DFT results

TaW6Mo [P4/mmm, no. 123] was studied in EAM (force field), where its volume of the conventional unit cell equals 128.6 Å³, its number of formula units Z equals 1 and its volume per atom equals 16.08 Å³.

bixbyite-type thulium sesquisulfide was studied in r2SCAN, where its volume of the conventional unit cell (80 atoms) equals 1947 Å³ and its volume per atom equals 24.34 Å³.

Within r2SCAN, CaLaPt2Si2 [P-3m1] is found to have a unit cell volume of 130.2 Å³, a number of formula units Z of 1 and a volume per atom of 21.70 Å³.

Within r2SCAN+U, Cd3Co3Fe2O12 [Ia-3d] is found to have a conventional cell volume of 1845 Å³ and a number of formula units Z of 8.

Within r2SCAN, manganese ditelluride (MnTe2) [P-3m1, no. 164] is found to have a unit-cell volume of 81.87 Å³ and a number of atoms in the cell of 3.

NaBiHf2O6 [I-42m, no. 121] was studied in MACE-MPA-0+D3(BJ) (machine-learned potential), where its unit-cell volume equals 264.4 Å³, its number of atoms in the cell equals 20 and its volume per atom equals 13.22 Å³.

Pr3Pt3Sb4 [I-43d, no. 220] was studied in r2SCAN, where its unit cell volume equals 997.2 Å³, its number of atoms in the cell equals 40 and its volume per atom equals 24.93 Å³.

Within r2SCAN, HfZrTi2Ni4Si4 [Cm] is found to have a unit cell volume (24 atoms) of 349.5 Å³.

Pb7Bi4Se13 [C2/m, no. 12] was studied in r2SCAN, where its conventional cell volume (Z = 2) equals 1432 Å³.

CoTeO4 [I41md] was studied in r2SCAN+rVV10, where its volume of the unit cell (24 atoms) equals 263.8 Å³ and its volume per atom equals 10.99 Å³.

Within PBEsol, antifluorite magnesium silicide is found to have a unit cell volume (Z = 4) of 254.2 Å³.

Within r2SCAN, CaS2 [Immm] is found to have a cell volume V of 141.2 Å³, a number of formula units Z of 2 and a volume per atom of 23.54 Å³.

Nb6FeAl2 [P-62m, no. 189] was studied in r2SCAN, where its unit cell volume (9 atoms) equals 152.1 Å³.

TaIrP [Pnma, no. 62] was studied in r2SCAN, where its unit cell volume (Z = 4) equals 172.9 Å³ and its volume per atom equals 14.41 Å³.

Within EAM (force field), Pt2Pd5 [C2/m, no. 12] is found to have a unit cell volume (Z = 2) of 204.9 Å³ and a volume per atom of 14.64 Å³.

LaPd4As2 [P42/mnm] was studied in r2SCAN, where its conventional cell volume equals 249.9 Å³ and its number of atoms in the cell equals 14.